DFT results

* Ba2CuWO6 (I4/mmm): r²SCAN largest atom-resolved magnetic moment 0.68 μB, μ0M 0.00 T, FM stabilisation energy against the most favourable competing order -33 meV per magnetic atom
* Mo2Ni21B6 (Fm-3m, No. 225): r²SCAN (remark: the magnetic order is undecided) largest atom-resolved magnetic moment 0.40 μB, μ0M 0.02 T, absolute spin polarisation at the Fermi level 3 %, FM stabilisation energy against the most favourable competing order 1 meV per magnetic atom
* α-Sr2VO4: r²SCAN (remark: the magnetic order is undecided) largest atom-resolved magnetic moment 0.80 μB, μ0M 0.13 T, absolute spin polarisation at the Fermi level 99 %, FM stabilisation energy against the most favourable competing order 0.0 meV per magnetic atom
* Fe4Ta2O9 (C2, No. 5): r²SCAN+U+rVV10 largest atom-resolved magnetic moment 3.44 μB, μ0M 0.00 T, FM stabilisation energy against the most favourable competing order -13 meV per magnetic atom